Computed values

[r2SCAN] LaAu2Sn2 (I4/mmm): formation energy = -0.62 eV atom⁻¹
[MS1] intermetallic SrIn (Pm-3m): formation energy = -0.47 eV atom⁻¹
[r²SCAN+rVV10] rubidium cerium plutonium telluride Rb3CePu2Te6 (C2/m): formation energy = -1.53 eV atom⁻¹
[r2SCAN] intermetallic Ti3In (Pm-3m): formation energy = -0.17 eV atom⁻¹
[r²SCAN+U] potassium sodium cobalt oxide K4Na2Co2O5 (P42/mnm): formation energy = -1.33 eV atom⁻¹
[r2SCAN] intermetallic IrIn2Ga (I41/amd): formation energy = -0.25 eV atom⁻¹
[PBE+D3] monoclinic TlGaSe2 (C2/c) (remark: D3 may have made this false; it relaxed far from the starting structure): formation energy = -0.57 eV atom⁻¹
[RPA@r²SCAN] CuGePSe (R3m): formation energy = -0.19 eV atom⁻¹
[r2SCAN] Sr6YAl(BO3)6 (R-3): formation energy = -3.15 eV atom⁻¹
[MS-B86bl] BaVO2 (R-3m) (remark: not the ground state; doubtful: it includes the strain energy of another functional's geometry): formation energy = -1.98 eV atom⁻¹
[revTPSS] rubidium potassium lithium antimonide RbKLiSb (P-6m2) (remark: doubtful: it includes the strain energy of another functional's geometry): formation energy = -0.46 eV atom⁻¹
[r2SCAN] intermetallic PdPtAu2 (P4/mmm): formation energy = -0.01 eV atom⁻¹